Computed values

Within r²SCAN, a neutral missing nickel atom (V_{Ni}) in TaNiPt₂ (I4/mmm, no. 139) (in the nickel-rich limit) is found to have a defect formation energy of 1.05 eV.

K₄CdBi₂ (R-3m, no. 166) was studied in r2SCAN+SOC, where its calculated smallest direct gap equals 0.347 eV.

Within r²SCAN, Mg₃GaAs₃ (Pnma, no. 62) is found to have a nearest neighbours (Ga–As) of 2.46 Å and a nearest neighbours (Mg–As) of 2.61 Å.

Zn7Se6Te (R3m) was studied in r²SCAN, where its lowest optical phonon at the zone centre (negative if imaginary) equals 27.93 cm⁻¹.

CaY3Ir8 (R3m) was studied in r²SCAN, where its interband ε2 (3 eV) equals 15 and its interband ε2 (5 eV) equals 5.8.

PdNi₂Al (P4/mmm, no. 123) (at 7.5 GPa) was studied in EAM (force field), where its lowest optical phonon at the zone centre (negative if imaginary) equals 147.0 cm⁻¹.

TlCaScBr₆ (P-31c, no. 163) was studied in HSE, where its calculated least direct gap equals 3.88 eV, its calculated band gap with spin-orbit coupling equals 3.67 eV and its calculated least direct gap with spin-orbit coupling equals 3.75 eV.

In experiments on SnO (P4/nmm), the surface electron affinity is 3.8 eV (printed film about 4 nm thick, UPS). A (001)-oriented surface of tin(II) oxide (Cmce, no. 64) (top layer Sn, then O, from the bulk band edges) was studied in r2SCAN+rVV10, where its surface electron affinity equals 3.52 eV.

Within r2SCAN+rVV10 shifted to the HSE06 gap, C12H14N10O (P-1) is found to have an onset of direct absorption at 1 per μm of 4.17 eV, a calculated onset above band gap of 0.02 eV, an onset of direct absorption at 10 per μm of 4.33 eV, a direct absorption at 589 nm of 0.00 per μm and an efficiency of an ideal solar cell 0.5 μm thick by direct absorption of 0.0 %.

Within r2SCAN+U, K2Mo2O7 (P-1) is found to have a shear modulus of 16 GPa and a Young's modulus of 40 GPa.

Rb₂InGaF₆ (R-3, no. 148) was studied in HSE, where its calculated band gap equals 4.58 eV.

amorphous In56Si25Sn11Zn8 oxide was studied in r2SCAN+rVV10 (remark: a learned potential made the glass), where its mean Born charge (In) equals 3.26 e, its mean Born charge (O) equals -1.97 e, its mean Born charge (Si) equals 3.27 e, its mean Born charge (Sn) equals 3.87 e and its mean Born charge (Zn) equals 2.10 e.

Mg5GaSn6 (Cmmm) was studied in r²SCAN, where its plasma frequency equals 7.64 eV, its rms Fermi velocity equals 11.7 ×10⁵ m/s, its resistivity times mean free path equals 10.5 ×10⁻¹⁶ Ω m², its lowest plasma frequency equals 6.08 eV, its highest plasma frequency equals 8.36 eV and its resistivity times mean free path along best axis equals 9.09 ×10⁻¹⁶ Ω m².

Cs₄CaCd₃F₁₂ (Im-3m, no. 229) was studied in HSE, where its calculated band gap with spin-orbit coupling equals 5.99 eV.

BeAg₂SiS₄ (P1, no. 1) was studied in r²SCAN, where its energy relative to the I-4 order equals 37.58 meV/atom.

Cs(Cl₂)(NO₃)₂ (P-1, no. 2) was studied in r²SCAN, where its nearest neighbours (N–O) equals 1.24 Å, its nearest neighbours (Cl–Cl) equals 2.02 Å and its nearest neighbours (Cs–O) equals 3.15 Å.

Within r²SCAN, Y₂Pt₂Al₃ (C2/m, no. 12) is found to have a magnetisation of 0.041 T and a spin polarisation at Fermi level of 15 %.

C₂₀H₁₀F₁₀ (P-1, no. 2) was studied in HSE, where its calculated least direct gap equals 2.37 eV and its calculated band gap with spin-orbit coupling equals 2.37 eV.

Within rev-vdW-DF2, TaMo2N (C2/m) is found to have a lowest optical phonon at the zone centre (negative if imaginary) of 120.6 cm⁻¹.

A (112)-oriented surface of Mn₃Fe (Immm, no. 71) (slab: large) was studied in r²SCAN, where its adsorption energy of O by r2SCAN equals -1.404 eV.

Within r²SCAN, La₄N₂BrCl (P-6m2, no. 187) is found to have a states at the Fermi level per eV per atom of its element (La 5d) of 0.32, a states at the Fermi level per eV per atom of its element (La 4f) of 0.058, a states at the Fermi level per eV per atom of its element (N 2p) of 0.024, a states at the Fermi level per eV per atom of its element (Br 4p) of 0.005 and a states at the Fermi level per eV per atom of its element (Cl 3p) of 0.010.

Within HSE, AgHg₂InBr₄ (P1, no. 1) is found to have a calculated band gap of 1.50 eV.

W on In's site in InGaZnO4 (P2/m) (an ordered alloy) was studied in HSE, where its transition level above valence band (+2/+1) equals 2.59 eV and its transition level below conduction band (+2/+1) equals 0.39 eV.

magnesium gallium selenide (P-42m, no. 111) was studied in PET-OMAD-S (machine-learned potential), where its energy of formation equals -0.75 eV/atom.

Within r²SCAN, TiSnS₂ (P6₃/mmc, no. 194) is found to have an interband ε2 (3 eV) of 8.5 and an interband ε2 (5 eV) of 10.

Within r²SCAN, La₅B₃O₁₃ (P6₃/m, no. 176) is found to have an electrons per atom (filled shells, O 2p) of 4.7 and a band centre from the Fermi level (filled shells, O 2p) of -1.99 eV.

Within r2SCAN shifted to the HSE06 gap, Cs₃AgF₆ (I4/mmm, no. 139) is found to have a refractive index at 589 nm (across c) of 1.75 and a refractive index at 589 nm (along c) of 1.51.

Within HSE, CsNa2GdBr6 (R3) is found to have a calculated band gap of 5.37 eV.

A missing antimony atom (V_{Sb}) in Ba₅Sb₄ (Cmce, no. 64) (8f position, fractional coordinates 0, 0.11, 0.61, synthesis conditions most favouring the defect) was studied in r2SCAN+rVV10 with HSE06 band edges (remark: further charges may be stable), where its formation energy with Fermi level in mid gap equals 0.69 eV.

BaB₂S₄ (P2₁/c, no. 14) was studied in r²SCAN, where its highest phonon frequency equals 778 cm-1, its highest longitudinal phonon frequency at gamma equals 778 cm-1, its mean phonon frequency equals 341 cm-1, its Debye temperature of the mean phonon frequency equals 654 K, its widest phonon gap equals 88 cm-1 and its zero point energy equals 63.4 meV/atom.

Within r2SCAN shifted to the HSE06 gap, CsOH·2H₂O (Pca2₁, no. 29) is found to have a refractive index at 589 nm (along a) of 1.55, a refractive index at 589 nm (along b) of 1.54 and a refractive index at 589 nm (along c) of 1.55.

Within r²SCAN, a (110)-oriented surface of CsCl-type MgPd is found to have a surface energy of 1.19 J/m2.